Q: What does rigid-ion Morse (force field) give for tetragonal Cu₂SrO₂ in I4₁/amd, tetragonal (remark: doubtful: it relaxed to a cell whose proportions differ from the given one's by over 8%)?
A: The unit cell volume (20 atoms) is 273.3 Å³ and the volume per atom is 13.67 Å³.

Task: estimate the r²SCAN+D4 result for Bi2O2Te in C2/m.
Answer: unit cell volume 200.9 Å³ and number of formula units Z 2

Task: estimate the DFT-PBEsol result for CaCdSi in P63/mmc.
Answer: unit cell volume 134.6 Å³, number of atoms in the cell 6 and volume per atom 22.43 Å³

Task: estimate the PET-OMat-S (machine-learned potential) result for hcp Ni in P63/mmc.
Answer: unit cell volume 21.63 Å³, number of atoms in the cell 2 and volume per atom 10.81 Å³

Task: estimate the DFT-PBEsol result for tetragonal WVGe₂Si₂ in P4mm, tetragonal.
Answer: unit cell volume (6 atoms) 82.61 Å³

Task: estimate the DFT-r2SCAN result for monoclinic Pd₃NiY₄As₄ in Pm, monoclinic.
Answer: unit cell volume 225.7 Å³ and number of atoms in the cell 12

Q: What does MACE-MPA-0 (machine-learned potential) give for B20-type MnGe?
A: The unit cell volume is 107.5 Å³ and the number of atoms in the cell is 8.

Q: What does r²SCAN+D3 give for rhombohedral La₂TeI₂ in R3̄m, rhombohedral?
A: The unit cell volume (hexagonal axes) is 581.1 Å³ and the number of formula units Z is 3.

Q: What does DFT-PBE give for tetragonal InScN₂ in P4/mmm, tetragonal?
A: The unit cell volume is 49.36 Å³ and the number of atoms in the cell is 4.

Task: estimate the B3LYP result for B1 CsH.
Answer: unit cell volume 277.2 Å³, number of atoms in the cell 8 and volume per atom 34.65 Å³

Task: estimate the r²SCAN+U result for MgMn4Si8O22 in P-1.
Answer: unit cell volume (Z = 1) 413.4 Å³

Q: What does r²SCAN+rVV10 give for tetragonal ZrHf₂GeO₈ in I4̄2m, tetragonal?
A: The unit cell volume is 259.2 Å³, the number of formula units Z is 2 and the volume per atom is 10.80 Å³.

Task: estimate the r²SCAN+D4 result for Laves phase Bi₂Rb.
Answer: unit cell volume 881.0 Å³ and number of atoms in the cell 24

Q: What does DFT-r2SCAN give for tetragonal AlSr in I4/mmm, tetragonal?
A: The unit cell volume is 488.1 Å³ and the number of atoms in the cell is 16.

Task: estimate the r²SCAN+D4 result for chalcopyrite AgGaSe2 in I-42d.
Answer: unit cell volume (Z = 4) 392.6 Å³

Task: estimate the DFT-r2SCAN result for tetragonal ZnAu₂Ni in P4mm, tetragonal.
Answer: unit cell volume (4 atoms) 58.56 Å³

Task: estimate the WC result for tetragonal Rb₂FBr in P4/mbm, tetragonal.
Answer: unit cell volume 235.9 Å³ and number of atoms in the cell 8

Task: estimate the r²SCAN+rVV10 result for tetragonal KBF₄Xe₂ in I4̄, tetragonal.
Answer: unit cell volume 461.9 Å³, number of formula units Z 2 and volume per atom 28.87 Å³

Task: estimate the r²SCAN+SOC result for cubic Nb₃Te in Pm3̄n, cubic.
Answer: unit cell volume 146.3 Å³ and number of formula units Z 2

Q: What does r²SCAN+rVV10 give for orthorhombic FeNiS in Cmcm, orthorhombic?
A: The unit cell volume is 180.1 Å³ and the number of formula units Z is 4.

Q: What does DFT-PBEsol give for monoclinic Cu₂UP₂O₁₀ in C2/m, monoclinic?
A: The unit cell volume is 392.3 Å³ and the number of atoms in the cell is 30.

Q: What does PET-MAD-S 1.6 (machine-learned potential) give for hexagonal Zn₄RhIrSi₂ in P6̄m2, hexagonal?
A: The unit cell volume (Z = 1) is 116.3 Å³.

Task: estimate the PET-OMAD-S (machine-learned potential) result for cubic Al₁₂Re in Im3̄, cubic.
Answer: unit cell volume (26 atoms) 418.9 Å³

Task: estimate the DFT-PBEsol result for rhombohedral VTi₂C₂ in R3̄m, rhombohedral.
Answer: unit cell volume (hexagonal axes) 166.6 Å³ and number of formula units Z 3

Q: What does PET-OMAD-S+D3(BJ) (machine-learned potential) give for monoclinic Ga₅InSe₅S in Cm, monoclinic?
A: The unit cell volume is 554.6 Å³ and the number of formula units Z is 2.

Task: estimate the DFT-PBEsol result for monoclinic B₅AlP₄As₂ in Cm, monoclinic.
Answer: unit cell volume 325.1 Å³ and number of formula units Z 2

Q: What does revTPSS give for tetragonal Ga₂ZnNb in I4/mmm, tetragonal?
A: The unit cell volume is 122.4 Å³ and the number of formula units Z is 2.

Task: estimate the r²SCAN0 result for cubic SnZrNi₂ in Fm3̄m, cubic.
Answer: unit cell volume (Z = 4) 241.4 Å³

Q: What does DFT-HSE06 give for rhombohedral BiAg₃Rb₂CsSb in R3m, rhombohedral?
A: The unit cell volume (hexagonal axes) is 877.6 Å³, the number of formula units Z is 3 and the volume per atom is 36.57 Å³.

Q: What does r²SCAN+U give for rhombohedral CoSiO₃ in R3̄, rhombohedral?
A: The unit cell volume (hexagonal axes) is 269.7 Å³, the number of atoms in the cell is 30 and the volume per atom is 8.990 Å³.

Task: estimate the MACE-MPA-0+D3(BJ) (machine-learned potential) result for NaZnHgGaO4 in I-4.
Answer: unit cell volume 223.2 Å³, number of formula units Z 2 and volume per atom 13.95 Å³

Q: What does r²SCAN+U give for monoclinic MnRb₃O₃ in P2₁/c, monoclinic?
A: The unit cell volume is 569.5 Å³ and the number of formula units Z is 4.